Simulation summary

formula & symmetry & system & theory & remark & E$_{form}$ (E$_F$ at midgap) [eV] \\
\hline
Ba$_2$HfTiO$_6$ & P4mm & $\mathrm{V_{O}}$, 1b lattice site, (x, y, z) = (0.5, 0.5, 0.96), growth limit where this defect forms most easily & r²SCAN with HSE06 band edges & further charges may be stable & -2.59 \\
zinc-blende AlAs & F-43m & Be on Al's site, in the growth that favours it most & r²SCAN with HSE06 band edges & - & 0.11 \\
Tl$_3$VSe$_4$ & I$\bar{4}$3m & $\mathrm{F_{Se}}$, under the most favorable growth conditions for the defect & r²SCAN+rVV10 with HSE06 band edges & - & 0.53 \\
wurtzite zinc telluride & - & $\mathrm{H_{i}}$, under the most favorable growth conditions for the defect & r²SCAN+rVV10 with HSE06 band edges & - & 1.97 \\
alpha-potassium bifluoride & - & $\mathrm{Na_{K}}$, under the most favorable growth conditions for the defect & r²SCAN with HSE06 band edges & - & 0.23 \\
Mg$_2$NF & I4$_1$/amd & $\mathrm{V_{Mg}}$, under the most favorable growth conditions for the defect & r²SCAN with HSE06 band edges & - & 3.62 \\
Li8TaNb7O24 & R3 & Li on Ta's site, in the growth that favours it most & r²SCAN with HSE06 band edges & - & 3.40 \\
NaYRuH$_6$ & F$\bar{4}$3m & $\mathrm{V_{Ru}}$, under the most favorable growth conditions for the defect & r²SCAN with HSE06 band edges & - & 4.06 \\